crystal	symmetry	case	method	remark	result
Y₃Mg₃CuAgAu	#174	-	r²SCAN	-	absorption cross section per unit volume of a small sphere in water from 400 to 700 nm 25 μm²/μm³; absorption cross section per unit volume of a small sphere in water from 700 to 1350 nm 5.3 μm²/μm³
RbNa₂MnI₆	#1	-	r2SCAN+U+rVV10	-	manganese site moment 4.29 μ_B
S in place of Ge at the interface of NiGe(010) on Ge(001)	-	1.55×10¹⁴ per cm²	r²SCAN	an idealized interface; this method failed its lab check	ΔE vs. main interface site (Ge site, Ge interior) 1.86 eV; energy at the substitutional site in the seventh Ge atomic layer relative to the main interface site 1.75 eV; energy change on moving the impurity from the main interface site to a substitutional site in the third atomic layer of Ge 1.14 eV; dopant energy on the Ge lattice site in the second Ge atomic layer from the interface, relative to the primary interface site 0.50 eV; relative energy when substituting for Ge in the first Ge atomic layer (main interface site = 0) 0.53 eV; ΔE vs. main interface site (Ge site, NiGe atomic layer 1) 0.00 eV
MgTaIrZn	#216	-	r²SCAN	-	average Bader volume of Mg 5.0 Å³; average Bader volume of Ta 15.1 Å³; average Bader volume of Ir 26.8 Å³; average Bader volume of Zn 15.2 Å³